First-principles data

Hf6C3N (C2, No. 5) / DFT-PBEsol / volume: 14 Å³/atom
Rb3NpF8 (I4/mmm, No. 139) / DFT-r2SCAN / energy above hull: 0.0 meV/atom / cohesive energy: 4.52 eV/atom / density: 4.67 g/cm³ / formation energy with spin-orbit coupling: -3.403 eV/atom